Simulation summary

formula & symmetry & case & functional & remark & result \\
\hline
Y$_{4}$CSb$_{2}$ & I4/mmm & - & r²SCAN+rVV10 & - & rigidity modulus 35.9 GPa; tensile modulus 92.8 GPa; Poisson's ratio (μ) 0.29; calculated density 5.71 g/cm^3; K 74.5 GPa; universal anisotropy 1.2 \\
Hf2TiTe4 & C2/m & - & r²SCAN+rVV10 & - & E$_{f}$ -0.89 eV atom⁻¹ \\
amorphous Se$_{0.39}$Te$_{0.37}$As$_{0.24}$ & - & - & r2SCAN & a learned potential made the glass & zero-frequency dielectric constant 19.989 \\
CoTiF$_{6}$ & R-3 & - & r²SCAN+U & - & Co-site V$_{zz}$ 9.03 ×10²¹ V/m²; EFG asymmetry parameter η at the Co site 0.00; Co quadrupolar coupling magnitude 91.8 MHz; highest NQR transition frequency for Co 19.7 MHz; Ti-site V$_{zz}$ -0.25 ×10²¹ V/m²; EFG asymmetry parameter η at the Ti site 0.03 \\
CuMgCoO$_{4}$ & Imma & T/K = 600 & r²SCAN+U & - & median MFP of heat-carrying phonons 64 nm; median v$_{g}$ of heat-carrying phonons 4.2 km/s; median relaxation time τ of the heat carriers 13 ps \\
omega-zirconium & P6/mmm & T/K = 600 & r2SCAN & - & median MFP of heat-carrying phonons 13 nm; median v$_{g}$ of heat-carrying phonons 2.5 km/s; median relaxation time τ of the heat carriers 4.9 ps \\
MgHg$_{2}$Cl$_{6}$ & C2/m & - & PET-OMat-S+D3(BJ) (machine-learned potential) & - & E$_{f}$ -1.25 eV atom⁻¹ \\
In7GaP8 & F-43m & - & HSE06 with spin–orbit coupling & - & number density of carriers of each sign without doping at 900 K 3.2e+15 per cm³ \\